According to r2SCAN, Mo3B2 (space group Immm) has a L* value of 79, an a* value of 1, a CIELAB yellow-blue coordinate b* of 2 and a chroma in the CIE L*a*b* colour space of 2.

According to r2SCAN, RuAu (space group P4/nmm) (remark: without LO-TO splitting) has an ω_max(Γ) of 262 1/cm.